Formula; Space group; Method; Width of the clear window above the lowest plasmon [eV]; Width of the hyperbolic range of photon energy [eV]; Chroma C*; Lightness L*; Redness a*; Yellowness b*
CsAu3; P6/mmm; r²SCAN; 0.08; 0.40; 5; 71; -5; -1